First-principles data

Al1 Ba1 Cu2 (R-3m), +0.75% [0001] uniaxial strain by optB86b-vdW => average DOS within approximately ±0.2 eV of the Fermi level 0.522 states/eV per atom, mean Fermi speed 5.683 10⁵ m/s
O24 P6 Sn4 Sr1 (R-3) by r2SCAN meta-GGA => c_v at 298 K 0.500 J/g·K
SrZnF4 (I41/a), F vacancy by HSE06 hybrid DFT (remark: further charges may be stable) => (-/+) level relative to the valence band maximum 6.09 eV, (-/+) level's depth below the conduction band minimum 1.51 eV
Cl3 F1 Si1 (Pnma) by r2SCAN+rVV10 shifted to the HSE06 gap => threshold energy for direct absorption of 1 per micrometer 7.67 eV, theoretical blueshift of the absorption onset from the bandgap 0.34 eV, threshold energy for direct absorption of 10 per micrometer 8.11 eV, α_direct at λ = 589 nm 0.00 per μm, ideal PCE at 0.5 μm absorber thickness (direct transitions only) 0.0 %
Co1 Hf1 Li1 Sn1 (F-43m) by r2SCAN + spin-orbit coupling => spin splitting of the valence band 13 meV, coefficient α of the SOC-induced valence-band spin splitting 0.13 eV Å, conduction-electron spin splitting 0.00 meV, SOC-induced spin-splitting parameter α (conduction band) 0.06 eV Å
Fe1 Ge3 La1 (I4mm) by r2SCAN meta-GGA => orientation-averaged linear CTE (100 K) 10.0 ppm/K, orientation-averaged linear CTE (200 K) 13.1 ppm/K, orientation-averaged linear CTE (300 K) 13.9 ppm/K, orientation-averaged linear CTE (400 K) 14.2 ppm/K, orientation-averaged linear CTE (500 K) 14.4 ppm/K, orientation-averaged linear CTE (700 K) 14.5 ppm/K
SrCa2Mg6Sb6 (P-31m) by DFT (PBEsol) => aggregate compressional wave velocity V_P 4.392 km s⁻¹, shear sound speed (polycrystalline) 2.588 km s⁻¹, Debye temperature from elastic constants 279.5 K
Sc(10-10)/ML MoSSe (Se side down) contact by r2SCAN+rVV10 (remark: the sheet didn't stay whole) => energy per unit area to separate the interface into unrelaxed slabs 4.053 J m⁻², interlayer distance 1.77 Å, contact work function 3.669 eV, vacuum level (VL) shift due to the added sheet 1.752 eV
Mg3ZnO4 (C2/m), at 6 GPa by DFT (PBEsol) => softest optical mode frequency at q = 0 (negative if unstable) 164.2 cm^-1, average lattice thermal conductivity at 300 K 17.82 W/(m K), isotropic average of the lattice thermal conductivity tensor at 300 K in the absence of isotopic disorder 18.74 W/(m K)
Ge2 O3 (R-3), p-type conduction by r2SCAN + spin-orbit coupling => 300 K Seebeck coefficient when doped to 1e+18 carriers per cubic centimeter 450 μV/K, 300 K Seebeck coefficient when doped to 1e+19 carriers per cubic centimeter 256 μV/K, 300 K Seebeck coefficient when doped to 1e+20 carriers per cubic centimeter 95 μV/K, 300 K Seebeck coefficient when doped to 1e+21 carriers per cubic centimeter 31 μV/K
double perovskite Ca2CoWO6, absolute temperature 300 K by r2SCAN+U => median mean free path Λ of thermal energy carriers 29 nm, κ-weighted median phonon speed 3.1 km s⁻¹, median phonon scattering time for heat-carrying modes 7.7 ps
BaBe2(BO3)2 (C2/c) by r2SCAN meta-GGA => Ba-site V_zz 10.9 ×10²¹ V/m², Ba quadrupolar asymmetry parameter η_Q 0.76, Ba NQCC (absolute value) 62.3 MHz, maximum barium nuclear quadrupole resonance (NQR) frequency 34.0 MHz, Be-site V_zz -0.155 ×10²¹ V/m², Be quadrupolar asymmetry parameter η_Q 0.65